{"compound": "NaAg₃Cu₁₂O₈", "space_group": "R3̄m, No. 166", "method": "r²SCAN+U", "conventional cell volume (hexagonal axes, Z = 3) [Å³]": 1025}